Calculated properties

We ran SevenNet-l3i5+D3(BJ) (machine-learned potential) on BaPbI (R-3m) and found that its volume of the unit cell (hexagonal axes) is 793.3 Å³, its number of formula units Z is 6 and its volume per atom is 44.07 Å³. When Mg6Rh2Pd (P-3m1) is calculated with rMS-RPBEl, the volume of the unit cell is 154.8 Å³ and the number of atoms in the cell is 9. We ran r2SCAN on K2TeBr4I2 (I4/m) and found that its volume of the unit cell is 673.4 Å³ and its number of atoms in the cell is 18. We ran r2SCAN+rVV10 on CsRb2TlAt4 (R-3m) and found that its volume of the unit cell (hexagonal axes, 24 atoms) is 1069 Å³ and its volume per atom is 44.54 Å³.